DFT results

Calculations on BaV₃O₈ in #148 with DFT (PBEsol) yield a density of states within about 0.4 eV of the Fermi level of 0.341 states/eV per atom, a spin polarisation near the Fermi level of 88.65 % and a largest spin moment on one atom of 0.728 μB.
With hybrid DFT (HSE06), we obtain for Dy substituting for Zr (Dy_Zr) in Zr₂N₂Se in #194 (remark: 4f levels left out) a transition level above valence band (0/-1) of 0.01 eV and a transition level below conduction band (0/-1) of 1.14 eV.
With DFT (r2SCAN), we obtain for Y3AmV4O16 in C222 a magnetisation of 0.22 T.
Calculations on Rb3LiU3S8 in R-3m with hybrid DFT (HSE06) yield a calculated band gap of 2.36 eV.
Calculations on Cu3Ta7O19 in P63/m with r2SCAN with spin–orbit coupling (remark: The undoped crystal's own electrons and holes change the coefficient by 10 μV/K or more up to 10¹⁸ per cm³ at 900 K, and the second set's often at heavier doping and lower temperature too. Those values hang on the gap, and on giving electrons and holes the same relaxation time. r2SCAN usually makes a gap too narrow. In the DFT code and without spin-orbit coupling, HSE06 gives these bands a gap of 2.45 eV) yield a undoped Seebeck coefficient (900 K) of -626 μV/K.
Calculations on Sc2TeS in R3m with PET-OMat-S (machine-learned potential) yield a volume of 21.3 Å³/atom.
Calculations on PbSc₂RuO₆ in #146 with r2SCAN+rVV10 yield a magnetic moment of 0.20 μB/atom.
With r2SCAN+rVV10, we obtain for CaLaNi in #71 a magnetic moment of 0.17 μB/atom.
Calculations on RbDy₂Ag₃Te₅ in #63 with r2SCAN+rVV10 (remark: 4f levels left out) yield an energy above hull of 0.0 meV/atom, a density of 6.90 g/cm³ and a formation energy with spin-orbit coupling of -1.018 eV/atom.
Calculations on the (100) facet of La₄GeSe₃ in #139 (La₄GeSe₃ termination above La₄GeSe₃) with r2SCAN+rVV10 yield a work function of 2.62 eV.
With r2SCAN+U, we obtain for EuAmZrVO₆ in #8 a plasma frequency of 0.51 eV, a rms Fermi velocity of 0.36 ×10⁵ m/s, a resistivity times mean free path of 73.6 ×10⁻¹⁶ Ω m², a lowest plasma frequency of 0.35 eV, a highest plasma frequency of 0.67 eV and a resistivity times mean free path along best axis of 46.5 ×10⁻¹⁶ Ω m².
With hybrid DFT (HSE06), we obtain for CsY₃O₅ in #62 a magnetic moment of 0.00 μB/atom.
With DFT (r2SCAN), we obtain for Mg₃Pd₃In in #166 a plasma frequency of 5.54 eV, a rms Fermi velocity of 7.17 ×10⁵ m/s, a resistivity times mean free path of 13.5 ×10⁻¹⁶ Ω m², a lowest plasma frequency of 5.49 eV, a highest plasma frequency of 5.63 eV and a resistivity times mean free path along best axis of 13.1 ×10⁻¹⁶ Ω m².
With r2SCAN+rVV10, we obtain for Ba₃YScS₆ in #167 (T/K = 300) a lattice thermal conductivity of 2.3 W/(m K), an isotopically pure lattice thermal conductivity of 2.3 W/(m K), a lattice thermal conductivity in 100 nm grains of 1.6 W/(m K), a lattice thermal diffusivity of 1.6 mm²/s, an isochoric heat capacity of 1.47 MJ/(m³ K) and a heat capacity weighted anharmonic linewidth percent of frequency of 2.1.
Calculations on YAu₂ in #139 with hybrid DFT (HSE06) yield a calculated band gap of 0.00 eV.
With r2SCAN+rVV10, we obtain for K₃Bi₃SnS₈ in #166 an electron effective mass of 0.54 m_e.
With r2SCAN+rVV10, we obtain for ArSe₂ in #3 a magnetic moment of 0.00 μB/atom.
With DFT (r2SCAN), we obtain for La₃Ni₂B₂N₃ in #139 a states at the Fermi level per eV per atom of its element (La 5d) of 0.38, a states at the Fermi level per eV per atom of its element (La 4f) of 0.069, a states at the Fermi level per eV per atom of its element (Ni 3d) of 0.57, a states at the Fermi level per eV per atom of its element (B 2p) of 0.23 and a states at the Fermi level per eV per atom of its element (N 2p) of 0.092.
Calculations on dilute-limit La incorporation in Hf₃Zr₂N₄ in #12 with DFT (r2SCAN) yield a heat of solution of La of 1.73 eV, a heat of solution of La at saturation of 1.73 eV and a change of volume by one atom of La of 9.0 Å³.
With DFT (r2SCAN), we obtain for the 121Sb Mössbauer effect in Rh₂SiSb in #26 an isomer shift against InSb (Sb) of 1.55 mm/s, a quadrupole coupling (Sb) of 4.50 mm/s, a field gradient Vzz (Sb) of -10.3 ×10²¹ V/m² and a field gradient's asymmetry (Sb) of 0.85.
With DFT (r2SCAN), we obtain for Zr3CoN in Cmcm a states at the Fermi level per eV per atom of its element (Zr 4d) of 0.48, a states at the Fermi level per eV per atom of its element (Co 3d) of 0.43 and a states at the Fermi level per eV per atom of its element (N 2p) of 0.040.
Calculations on the (010) facet of Ir₂Sn₃ in #15 (12.0 Å thick film) with hybrid DFT (HSE06) yield a work function of 4.25 eV.
Calculations on KNaCmTaO₅ in #129 with DFT (r2SCAN) yield a hole mass (in the ab plane) of 2.0 m_e.
Calculations on K₂TlCl₃ in #71 (under biaxial strain of +1% in the (100) plane) with DFT (PBEsol) yield a lowest optical phonon at the zone centre (negative if imaginary) of 46.04 cm⁻¹.
Calculations on Tl₃NbS₄ in #217 with r2SCAN+rVV10 yield a volume of 27.8 Å³/atom.
Calculations on Ba₂CuPd₃Zn₄ in #21 with DFT (r2SCAN) yield a formation energy of -0.41 eV/atom.
Calculations on RbTlV₂O₆ in #15 with DFT (r2SCAN) yield a mean Bader charge (Rb) of 0.89 e, a mean Bader charge (Tl) of 0.86 e, a mean Bader charge (V) of 2.25 e and a mean Bader charge (O) of -1.04 e.
Calculations on NiRu in Pm-3m with revTPSS yield a formation energy of 0.27 eV/atom.
Calculations on a neutral Te vacancy in ZrPtSe2Te2 in P-3m1 (24-atom cell, from the pure elements) with rVV10 yield a formation energy of 1.39 eV.
Calculations on Sc₃RhO₆ in #148 with DFT (r2SCAN) (remark: without LO-TO splitting) yield a highest zone-center phonon of 674 cm-1.
Calculations on Er substituting for Sr (Er_Sr) in Sr₂ZnP₂ in #72 (at the allowed chemical potentials that minimize its formation energy) with r2SCAN+rVV10 with HSE06 band edges yield a formation energy with Fermi level in mid gap of 1.01 eV.
With r2SCAN with HSE06 band edges, we obtain for a Ti-on-Zr antisite (Ti_Zr) in ordered PbZr₀.₂Ti₀.₈O₃ in #35 (at the allowed chemical potentials that minimize its formation energy) (remark: further charges may be stable) a formation energy with Fermi level at valence band top (charge 0) of 0.02 eV and a formation energy with Fermi level at valence band top (charge -1) of 3.36 eV.